Simulation summary

Crystal	Space group	System	Method	Remark	Result
TlC4O2F2	P-1	CB electrons	HSE06 with spin–orbit coupling	-	S at carrier concentration 1e+18 cm⁻³ and T = 600 K -595 μV K⁻¹; S at carrier concentration 1e+19 cm⁻³ and T = 600 K -398 μV K⁻¹; S at carrier concentration 1e+20 cm⁻³ and T = 600 K -207 μV K⁻¹; S at carrier concentration 1e+21 cm⁻³ and T = 600 K -48 μV K⁻¹
Ba4Hf3O10	I4/mmm	CB electrons	HSE06 with spin–orbit coupling	-	S at carrier concentration 1e+18 cm⁻³ and T = 600 K -629 μV K⁻¹; S at carrier concentration 1e+19 cm⁻³ and T = 600 K -432 μV K⁻¹; S at carrier concentration 1e+20 cm⁻³ and T = 600 K -249 μV K⁻¹; S at carrier concentration 1e+21 cm⁻³ and T = 600 K -86 μV K⁻¹
Ba3Mo2O9	R-3c	free holes	r2SCAN with spin–orbit coupling	The holes are so heavy that they may hop rather than move in bands, which the calculation assumes	S at carrier concentration 1e+18 cm⁻³ and T = 600 K 762 μV K⁻¹; S at carrier concentration 1e+19 cm⁻³ and T = 600 K 563 μV K⁻¹; S at carrier concentration 1e+20 cm⁻³ and T = 600 K 365 μV K⁻¹; S at carrier concentration 1e+21 cm⁻³ and T = 600 K 168 μV K⁻¹
BiTeSe	C2/m	CB electrons	r2SCAN with spin–orbit coupling	The undoped crystal's own electrons and holes change the coefficient by 10 μV/K or more up to 10¹⁹ per cm³ at 300 K, up to 10²⁰ at 600 K and up to 10²⁰ at 900 K, and the second set's often at heavier doping and lower temperature too. Those values, of which some even have their sign reversed, hang on the gap, and on giving electrons and holes the same relaxation time. r2SCAN usually makes a gap too narrow. HSE06 gives these bands a gap of 0.04 eV	S at carrier concentration 1e+18 cm⁻³ and T = 600 K 23 μV K⁻¹; S at carrier concentration 1e+19 cm⁻³ and T = 600 K -32 μV K⁻¹; S at carrier concentration 1e+20 cm⁻³ and T = 600 K -177 μV K⁻¹; S at carrier concentration 1e+21 cm⁻³ and T = 600 K -42 μV K⁻¹
LiBeP	P4/nmm	CB electrons	r2SCAN with spin–orbit coupling	-	S at carrier concentration 1e+18 cm⁻³ and T = 600 K -478 μV K⁻¹; S at carrier concentration 1e+19 cm⁻³ and T = 600 K -284 μV K⁻¹; S at carrier concentration 1e+20 cm⁻³ and T = 600 K -123 μV K⁻¹; S at carrier concentration 1e+21 cm⁻³ and T = 600 K -104 μV K⁻¹
CuNbO3	C2/m	holes	r2SCAN with spin–orbit coupling	The undoped crystal's own electrons and holes change the coefficient by 10 μV/K or more up to 10¹⁹ per cm³ at 900 K, and the second set's often at heavier doping and lower temperature too. Those values, of which some even have their sign reversed, hang on the gap, and on giving electrons and holes the same relaxation time. r2SCAN usually makes a gap too narrow. HSE06 gives these bands a gap of 2.19 eV; The holes are so heavy that they may hop rather than move in bands, which the calculation assumes	S at carrier concentration 1e+18 cm⁻³ and T = 600 K 838 μV K⁻¹; S at carrier concentration 1e+19 cm⁻³ and T = 600 K 642 μV K⁻¹; S at carrier concentration 1e+20 cm⁻³ and T = 600 K 444 μV K⁻¹; S at carrier concentration 1e+21 cm⁻³ and T = 600 K 243 μV K⁻¹
CaMg2Bi2	P-3m1	holes	r2SCAN with spin–orbit coupling	The undoped crystal's own electrons and holes change the coefficient by 10 μV/K or more up to 10¹⁸ per cm³ at 600 K and up to 10¹⁹ at 900 K, and the second set's often at heavier doping and lower temperature too. Those values hang on the gap, and on giving electrons and holes the same relaxation time. r2SCAN usually makes a gap too narrow. HSE06 gives these bands a gap of 0.51 eV	S at carrier concentration 1e+18 cm⁻³ and T = 600 K 380 μV K⁻¹; S at carrier concentration 1e+19 cm⁻³ and T = 600 K 264 μV K⁻¹; S at carrier concentration 1e+20 cm⁻³ and T = 600 K 115 μV K⁻¹
RbLu(SO4)2	P2/c	CB electrons	r2SCAN with spin–orbit coupling	-	S at carrier concentration 1e+18 cm⁻³ and T = 600 K -510 μV K⁻¹; S at carrier concentration 1e+19 cm⁻³ and T = 600 K -315 μV K⁻¹; S at carrier concentration 1e+20 cm⁻³ and T = 600 K -146 μV K⁻¹; S at carrier concentration 1e+21 cm⁻³ and T = 600 K -73 μV K⁻¹
BPSe4	I-4	CB electrons	HSE06 with spin–orbit coupling	-	S at carrier concentration 1e+18 cm⁻³ and T = 600 K -582 μV K⁻¹; S at carrier concentration 1e+19 cm⁻³ and T = 600 K -385 μV K⁻¹; S at carrier concentration 1e+20 cm⁻³ and T = 600 K -194 μV K⁻¹; S at carrier concentration 1e+21 cm⁻³ and T = 600 K -53 μV K⁻¹
Hf3SiO8	P-43m	free holes	r2SCAN with spin–orbit coupling	The holes are so heavy that they may hop rather than move in bands, which the calculation assumes	S at carrier concentration 1e+18 cm⁻³ and T = 600 K 900 μV K⁻¹; S at carrier concentration 1e+19 cm⁻³ and T = 600 K 702 μV K⁻¹; S at carrier concentration 1e+20 cm⁻³ and T = 600 K 503 μV K⁻¹; S at carrier concentration 1e+21 cm⁻³ and T = 600 K 304 μV K⁻¹
Sr2CaMoO6	Pmmn	free holes	HSE06 with spin–orbit coupling	-	S at carrier concentration 1e+18 cm⁻³ and T = 600 K 744 μV K⁻¹; S at carrier concentration 1e+19 cm⁻³ and T = 600 K 546 μV K⁻¹; S at carrier concentration 1e+20 cm⁻³ and T = 600 K 350 μV K⁻¹; S at carrier concentration 1e+21 cm⁻³ and T = 600 K 171 μV K⁻¹
anti-La2O3-type Mg3Sb2	-	free holes	r2SCAN with spin–orbit coupling	The undoped crystal's own electrons and holes change the coefficient by 10 μV/K or more up to 10¹⁸ per cm³ at 600 K and up to 10¹⁹ at 900 K, and the second set's often at heavier doping and lower temperature too. Those values, of which some even have their sign reversed, hang on the gap, and on giving electrons and holes the same relaxation time. r2SCAN usually makes a gap too narrow. HSE06 gives these bands a gap of 0.48 eV	S at carrier concentration 1e+18 cm⁻³ and T = 600 K 294 μV K⁻¹; S at carrier concentration 1e+19 cm⁻³ and T = 600 K 281 μV K⁻¹; S at carrier concentration 1e+20 cm⁻³ and T = 600 K 118 μV K⁻¹; S at carrier concentration 1e+21 cm⁻³ and T = 600 K 54 μV K⁻¹